DFT results

According to r2SCAN+U, MgGaVO4 (P41) has an O 2p orbital occupancy per atom of 5.1 and a centroid of the occupied O 2p PDOS (E_VBM = 0) of -3.99 eV.
According to r2SCAN+rVV10, amorphous Ge15Te85 (remark: a learned potential made the glass) has a mean Z*_Ge of 2.25 e and a mean Z*_Te of -0.40 e.